Computed values

HfRu2Cu in P4/mmm, tetragonal (pressure: 12 GPa) was studied in DFT (r2SCAN) (remark: doubtful), where its mean Fermi velocity equals 3.734 10⁵ m/s.

SrMg2La in P4/mmm, tetragonal was studied in DFT (PBEsol) (remark: doubtful), where its mean Fermi velocity equals 2.729 10⁵ m/s.

ScZrRuAu in P4mm, tetragonal was studied in DFT-LDA (remark: doubtful), where its mean Fermi velocity equals 3.801 10⁵ m/s.

Within LDA (VWN), Ba2GaAl in R3m (remark: doubtful) is found to have a mean Fermi velocity of 2.322 10⁵ m/s.

PtCu3 in Pm-3m was studied in LDA (VWN) (remark: doubtful), where its mean Fermi velocity equals 5.053 10⁵ m/s.

Within DFT (PBEsol), CsPrS2 in R-3m, rhombohedral (pressure: 1 GPa) is found to have a mean Fermi velocity of 0.464 10⁵ m/s, a spin polarisation near the Fermi level of 100 % and a largest spin moment on one atom of 1.974 μB.

W3Mo in Fm-3m was studied in DFT (r2SCAN), where its mean Fermi velocity equals 6.232 10⁵ m/s, its Drude plasma energy (mean over directions) equals 7.274 eV and its resistivity times mean free path, ρλ (mean over directions) equals 8.696 10⁻¹⁶ Ω m².